First-principles data

Task: estimate the r²SCAN result for Ta2VIr (P4_2/mmc).
Answer: quadrupole coupling size (V) 1.59 MHz and highest NQR line (V) 0.340 MHz

Q: What does r²SCAN give for NbW (Pm-3m)?
A: The volume is 16.8 Å³/atom.

Q: What does PBEsol give for InAlSTe (Pm) (ε_biax = +0.5% in the (001) plane)?
A: The lowest optical phonon at the zone centre (negative if imaginary) is 38.52 cm⁻¹, the mean electronic relative permittivity is 13.15 and the long-wavelength refractive index (mean over directions) is 3.626.

Task: estimate the r²SCAN+rVV10 with HSE06 band edges result for NaCl-type NaI (110) on tetragonal HgCdTe2 (100) [zincblende (110)], fit 4.
Answer: valence offset (film less substrate) -1.68 eV and conduction offset (film less substrate) 2.35 eV

Q: What does r²SCAN + SOC give for electrons as charge carriers in Ba2UO2(PO4)2 (P-1) (remark: The electrons are so heavy that they may hop rather than move in bands, which the calculation assumes)?
A: The Seebeck coefficient at 900 K (doping 1e+18 per cm³) is -797 μV/K, the Seebeck coefficient at 900 K (doping 1e+19 per cm³) is -599 μV/K, the Seebeck coefficient at 900 K (doping 1e+20 per cm³) is -400 μV/K and the Seebeck coefficient at 900 K (doping 1e+21 per cm³) is -196 μV/K.

Q: What does PET-MAD-S 1.6 (machine-learned potential) give for CuAl2NSe2 (I-4m2)?
A: The lowest optical phonon at the zone centre (negative if imaginary) is 70.49 cm⁻¹.

Task: estimate the r²SCAN+rVV10 result for a (0 1 0)-oriented Tl3SbS4 surface (P-1) (top layer Tl, then S, from the bulk band edges).
Answer: surface ionization energy 4.97 eV

Q: What does HSE06 + SOC give for hole carriers in lanthanum oxyorthosilicate (La2SiO5) (P2_1/c) (remark: The holes are so heavy that they may hop rather than move in bands, which the calculation assumes)?
A: The Seebeck coefficient at 900 K (doping 1e+18 per cm³) is 863 μV/K, the Seebeck coefficient at 900 K (doping 1e+19 per cm³) is 664 μV/K, the Seebeck coefficient at 900 K (doping 1e+20 per cm³) is 466 μV/K and the Seebeck coefficient at 900 K (doping 1e+21 per cm³) is 266 μV/K.

Q: What does r²SCAN give for LaPd2InGa2 (P-3m1)?
A: The mean Bader basin volume (La) is 23.6 Å³, the mean Bader basin volume (Pd) is 21.4 Å³, the mean Bader basin volume (In) is 17.3 Å³ and the mean Bader basin volume (Ga) is 18.9 Å³.

Task: estimate the HSE06 result for SrSn2Te3 (P-3m1).
Answer: calculated band gap 1.03 eV

Task: estimate the HSE06 result for the V_Au defect in Y3Au3Bi4 (I-43d).
Answer: transition level above valence band (0/-1) 0.00 eV and transition level below conduction band (0/-1) 0.74 eV

Q: What does r²SCAN+rVV10 give for C8H10Cl3PTi (P-1)?
A: The electron mass (at 16° from the normal to the ac plane) is 11 m_e and the electron mass (at 9° from a) is 23 m_e.

Task: estimate the r²SCAN + SOC result for cotunnite-type manganese(II) fluoride.
Answer: magnetic anisotropy constant 0.27 MJ/m³ and magnetic anisotropy energy 0.054 meV per magnetic atom

Q: What does r²SCAN+U give for Sr2ZrVO6 (P-1)?
A: The Neel temperature is 24 K, the mean field temperature is 38 K, the Curie Weiss temperature is -30 K, the magnon bandwidth is 22 meV, the fastest magnon speed is 12 km/s and the slowest magnon speed is 2.4 km/s.

Q: What does r²SCAN give for CaScAu4Ga2 (R-3m)?
A: The interband ε2 (3 eV) is 7.9 and the interband ε2 (5 eV) is 7.1.

Q: What does GW (G0W0 from HSE06) give for Ag2InBS4 (I-4)?
A: The calculated band gap is 2.43 eV.

Task: estimate the r²SCAN+rVV10 result for Sr3Au4Bi2 (C2/m).
Answer: permittivity at 633 nm (ε1) 11 and permittivity at 633 nm (ε2) 19

Q: What does r²SCAN give for the (10-12) surface of SrBi2O6 (P63/mcm) (ending in O over O and Bi)?
A: The outer atoms move out from slab middle (O) is -0.05 Å.

Q: What does MS-PBEl give for CoNiAgIr (Pmm2) (+1% [010] uniaxial strain)?
A: The net moment is 0.84 μB/atom.

Q: What does r²SCAN+U give for Y3VO5(OH)3 (P21/m)?
A: The mean Bader basin volume (Y) is 12.3 Å³, the mean Bader basin volume (V) is 7.6 Å³, the mean Bader basin volume (O) is 14.0 Å³ and the mean Bader basin volume (H) is 2.1 Å³.

Task: estimate the r²SCAN result for Zr11Ir4Zn9 (Cmmm).
Answer: magnetisation 0.059 T and spin polarisation at Fermi level -5 %

Q: What does HSE06 give for orthorhombic lanthanum titanium trioxide (Pnma)?
A: The density of states within about 0.4 eV of the Fermi level is 0.342 states/eV per atom.

Task: estimate the HSE06 result for FeNbTe3 (P2_1/m).
Answer: calculated least direct gap 0.47 eV

Q: What does r²SCAN give for Ca2Cu2Sn3 (C2/m)?
A: The states at the Fermi level per eV per atom of its element (Ca 3d) is 0.49, the states at the Fermi level per eV per atom of its element (Cu 3d) is 0.11, the states at the Fermi level per eV per atom of its element (Sn 5s) is 0.077 and the states at the Fermi level per eV per atom of its element (Sn 5p) is 0.45.

Q: What does r²SCAN+rVV10 give for GaNb2Te4 (C2/m)?
A: The unscreened plasma energy of free electrons is 2.35 eV, the least unscreened plasma energy over polarisations is 1.59 eV, the lowest plasmon is 17.88 eV, the sunlight absorbed by an opaque piece is 57 %, the daylight through a 10 nm film is 31 % and the width of hyperbolic range is 0.00 eV.

Q: What does HSE06 + SOC give for hole carriers in BaLa2O4 (Cmcm)?
A: The Seebeck coefficient at 600 K (doping 1e+18 per cm³) is 789 μV/K, the Seebeck coefficient at 600 K (doping 1e+19 per cm³) is 590 μV/K, the Seebeck coefficient at 600 K (doping 1e+20 per cm³) is 392 μV/K and the Seebeck coefficient at 600 K (doping 1e+21 per cm³) is 194 μV/K.

Q: What does r²SCAN+rVV10 give for 1:2 ordered perovskite Ba3MgNb2O9 (11-20) deposited on wolframite-type ZnWO4 (110)?
A: The work of separation is 1.48 J/m², the shortest distance across is 1.79 Å and the interface dipole is -1.04 eV.

Q: What does r²SCAN+rVV10 give for Ag2ZrTe3 (P2_1/m)?
A: The energy above hull is 44 meV/atom, the cohesive energy is 3.83 eV/atom, the density is 6.67 g/cm³ and the formation energy with spin-orbit coupling is -0.520 eV/atom.

Task: estimate the r²SCAN result for Pt3AuAs8 (R-3).
Answer: bulk modulus 137 GPa

Task: estimate the r²SCAN result for Ra2AmIrO6 (Fm-3m).
Answer: wavelength (dip in reflectance) 660 nm and reflectance (dip in reflectance) 0.0 %

Q: What does r²SCAN+rVV10 give for GeSb4Se4 (P-3m1)?
A: The states at the Fermi level is 0.014 per eV per atom.

Task: estimate the r²SCAN result for Sc3Co2Ga7 (P2/m).
Answer: plasma frequency 2.55 eV, rms Fermi velocity 3.04 ×10⁵ m/s, resistivity times mean free path 24.7 ×10⁻¹⁶ Ω m², lowest plasma frequency 1.49 eV, highest plasma frequency 3.06 eV and resistivity times mean free path along best axis 17.3 ×10⁻¹⁶ Ω m²